compound, symmetry, method, remark, result
CaCuSF, P4/nmm, r2SCAN, -, volume of the unit cell 120.0 Å³; number of atoms in the cell 8; volume per atom 15.00 Å³
YCrAl₃, Pnma, PBE, -, unit-cell volume (Z = 4) 380.4 Å³
CdBe2Zn2Se5, R3m, HSE06, -, unit cell volume (hexagonal axes) 651.3 Å³; number of atoms in the cell 30
YMnCuAs₂, I4̄m2, PBEsol, not the ground state, unit cell volume 169.2 Å³; number of formula units Z 2